Computed values

Q: What does MACE-MPA-0+D3(BJ) (machine-learned potential) give for AgCdRbSe2 (No. 119)?
A: The unit cell volume is 270.5 Å³, the number of atoms in the cell is 10 and the volume per atom is 27.05 Å³.

Q: What does PET-OMat-S (machine-learned potential) give for FeMnNi (No. 156)?
A: The unit cell volume is 31.98 Å³ and the number of atoms in the cell is 3.

Task: estimate the MACE-MPA-0 (machine-learned potential) result for FeMnNi5Pt (No. 47).
Answer: cell volume (8 atoms) 96.15 Å³ and volume per atom 12.02 Å³

Task: estimate the r²SCAN result for CuAl3Sb2Te2 (P-4m2).
Answer: cell volume V 454.7 Å³ and number of atoms in the cell 16

Task: estimate the r2SCAN+rVV10 result for Ca2I6Th (No. 156).
Answer: cell volume (9 atoms) 347.9 Å³ and volume per atom 38.66 Å³

Q: What does optB88-vdW give for S2Se2TiZr (No. 156)?
A: The unit cell volume is 135.7 Å³, the number of atoms in the cell is 6 and the volume per atom is 22.61 Å³.

Q: What does GGA-PBE give for NSr2 (No. 166)?
A: The unit cell volume (hexagonal axes, Z = 3) is 269.9 Å³.

Q: What does MACE-MPA-0 (machine-learned potential) give for Zn2Al7 (P-31m)?
A: The volume of the unit cell (9 atoms) is 146.6 Å³.